Computed values

Cs2ScTe3 in Cmcm
functional: r2SCAN+rVV10
absolute value of the nuclear quadrupole coupling constant of scandium: 9.13 MHz
position of the highest-frequency peak in the scandium NQR spectrum: 1.95 MHz

Au1 Ba1 Sc1 Se1 Te2 in Cmcm
functional: r2SCAN+rVV10
absolute value of the nuclear quadrupole coupling constant of scandium: 9.26 MHz
position of the highest-frequency peak in the scandium NQR spectrum: 1.95 MHz
principal EFG component V_zz at the Te site: 20.2 ×10²¹ V/m²
EFG asymmetry parameter η at the Te site: 0.27
principal EFG component V_zz at the Se site: -7.74 ×10²¹ V/m²
EFG asymmetry parameter η at the Se site: 0.96

Mo1 Nb2 Ta1 Ti1 in P2₁/m
functional: r²SCAN
absolute value of the nuclear quadrupole coupling constant of tantalum: 241 MHz
position of the highest-frequency peak in the tantalum NQR spectrum: 51.5 MHz
principal EFG component V_zz at the Mo site: 1.46 ×10²¹ V/m²
EFG asymmetry parameter η at the Mo site: 0.23
absolute value of the nuclear quadrupole coupling constant of molybdenum: 0.778 MHz
position of the highest-frequency peak in the molybdenum NQR spectrum: 0.231 MHz

β-NaFeO2-type lithium indium disulfide
functional: r²SCAN
absolute value of the nuclear quadrupole coupling constant of indium: 13.8 MHz
position of the highest-frequency peak in the indium NQR spectrum: 2.15 MHz

Ga1 La3 Ni1 in C2/m
functional: r²SCAN
absolute value of the nuclear quadrupole coupling constant of gallium: 12.1 MHz
position of the highest-frequency peak in the gallium NQR spectrum: 6.19 MHz

C₁₆H₁₃BrOS in Cc
functional: r2SCAN+rVV10
absolute value of the nuclear quadrupole coupling constant of sulfur: 36.9 MHz
position of the highest-frequency peak in the sulfur NQR spectrum: 20.4 MHz
principal EFG component V_zz at the Br site: 72.0 ×10²¹ V/m²
EFG asymmetry parameter η at the Br site: 0.11
absolute value of the nuclear quadrupole coupling constant of bromine: 538 MHz
position of the highest-frequency peak in the bromine NQR spectrum: 269 MHz

Ge1 In7 Sr2 in P4̄m2
functional: r²SCAN
absolute value of the nuclear quadrupole coupling constant of germanium: 40.5 MHz
position of the highest-frequency peak in the germanium NQR spectrum: 6.75 MHz

Br8 Cl1 Mo2 in C2/m
functional: r2SCAN+U+rVV10
absolute value of the nuclear quadrupole coupling constant of chlorine: 40.1 MHz
position of the highest-frequency peak in the chlorine NQR spectrum: 20.1 MHz

Mn2Fe2IrPtAl2 in P-4m2
functional: r²SCAN
absolute value of the nuclear quadrupole coupling constant of aluminum: 2.02 MHz
position of the highest-frequency peak in the aluminum NQR spectrum: 0.568 MHz

Cu2 O2 S1 Se1 Y2 in P4mm
functional: r²SCAN
absolute value of the nuclear quadrupole coupling constant of sulfur: 3.25 MHz
position of the highest-frequency peak in the sulfur NQR spectrum: 1.62 MHz

Ga1 Ta2 Zr1 in Cmcm
functional: r²SCAN
absolute value of the nuclear quadrupole coupling constant of gallium: 21.3 MHz
position of the highest-frequency peak in the gallium NQR spectrum: 10.9 MHz

As2 Mo2 O12 Sr1 in P2₁/c
functional: r²SCAN
absolute value of the nuclear quadrupole coupling constant of molybdenum: 4.39 MHz
position of the highest-frequency peak in the molybdenum NQR spectrum: 1.19 MHz
principal EFG component V_zz at the As site: -5.40 ×10²¹ V/m²
EFG asymmetry parameter η at the As site: 0.96
absolute value of the nuclear quadrupole coupling constant of arsenic: 40.6 MHz
position of the highest-frequency peak in the arsenic NQR spectrum: 23.2 MHz